First-principles data

Co4PtPd4 [I4/mmm] by DFT-PBEsol -> unit cell volume 232.9 Å³, number of formula units Z 2
Zn4V2O9 [P-3c1] by DFT-r2SCAN -> unit cell volume 302.1 Å³, number of formula units Z 2, volume per atom 10.07 Å³
VSn2 [P6422] by DFT-PBEsol -> cell volume V 171.4 Å³, number of formula units Z 3
PdAu2Sn4 [R-3m] by DFT-r2SCAN -> unit cell volume (hexagonal axes) 483.0 Å³, number of formula units Z 3
Pb2NbO2(SeO3)2Cl [P2_1] by vdW-DF2 -> unit cell volume (Z = 2) 502.3 Å³, volume per atom 17.94 Å³
C13H9Fe2NO6S [P-1] by r²SCAN+rVV10 -> conventional cell volume 729.6 Å³, number of formula units Z 2
Ca7Se6Cl2 [P4/mmm] by r²SCAN+rVV10 -> unit cell volume 397.7 Å³, number of atoms in the cell 15
NiAs-type CrSb by revTPSS -> unit-cell volume (4 atoms) 79.76 Å³
Ba2CeThO6 [P2_1/c] by DFT-r2SCAN -> unit cell volume 354.4 Å³, number of formula units Z 2
CaBiO2Cl [P2_1/m] by r²SCAN+rVV10 -> unit cell volume (Z = 2) 194.0 Å³
Zr3NiC4 [Immm] by DFT-r2SCAN -> conventional cell volume (16 atoms) 185.1 Å³, volume per atom 11.57 Å³
Ti5WCo4 [P4/mmm] by DFT-PBEsol -> volume of the unit cell (Z = 1) 132.1 Å³
LiMnCoSb [F-43m] by DFT-PBE -> volume of the unit cell 221.9 Å³, number of formula units Z 4
ordered Sn0.5Ge0.5O [P4/nmm] by DFT (LDA) -> conventional cell volume 121.2 Å³, number of atoms in the cell 8
CrRh2 [P-62m] by DFT-PBEsol -> unit cell volume 115.2 Å³, number of formula units Z 3
Ca4MgS5 [Immm] by DFT-r2SCAN -> cell volume V 440.6 Å³, number of atoms in the cell 20, volume per atom 22.03 Å³